{"compound": "AuZn2Ga8", "space_group": "C2/m", "method": "DFT-r2SCAN", "abs. cross section per particle volume (small sphere in water, 400–700 nm) [μm²/μm³]": 7.0, "abs. cross section per particle volume (small sphere in water, 700–1350 nm) [μm²/μm³]": 2.4}
{"compound": "amorphous ZrO2", "system": "interstitial N, mean over sites", "method": "DFT-HSE06", "remark": "this method missed its lab check; a learned potential made the glass", "unrelaxed charge transition level from E_VBM, 0 → +1 in the 0 geometry [eV]": 0.81, "energy separation from the vertical 0 → +1 level up to the conduction band edge [eV]": 4.40, "unrelaxed charge transition level from E_VBM, 0 → -1 in the 0 geometry [eV]": 4.54, "energy separation from the vertical 0 → -1 level up to the conduction band edge [eV]": 0.67, "unrelaxed charge transition level from E_VBM, -1 → 0 in the -1 geometry [eV]": 0.88, "energy separation from the vertical -1 → 0 level up to the conduction band edge [eV]": 4.32}
{"compound": "orthorhombic PdSn", "method": "DFT-r2SCAN", "E_f [eV atom⁻¹]": -0.51}
{"compound": "TiSi4TaC6", "space_group": "#156", "system": "neutral v_Ti, 48-atom supercell", "method": "optB88-vdW", "density of states within about 0.4 eV of the Fermi energy [states/eV per atom]": 0.225}